Simulation summary

When monoclinic Sc₄NiGa [No. 11] is calculated with r2SCAN, the Sc 3d partial density of states at the Fermi level per eV per Sc atom is 0.83, the Ni 3d partial density of states at the Fermi level per eV per Ni atom is 0.32, the Ga 4s partial density of states at the Fermi level per eV per Ga atom is 0.013 and the Ga 4p partial density of states at the Fermi level per eV per Ga atom is 0.28.
When Ti6Ga2C [Fm-3m] is calculated with r2SCAN, the ε′(633 nm) is 4.3 and the optical dielectric constant (imaginary part, 633 nm) is 22.
When trigonal GaSnO₂ [No. 147] is calculated with r²SCAN+rVV10, the total magnetic moment per atom is 0.02 μB per atom.
When the (0 0 1) facet of tetragonal ScPt₇Si₂ [No. 139] is calculated with r2SCAN, the E_surf is 1.77 J/m2.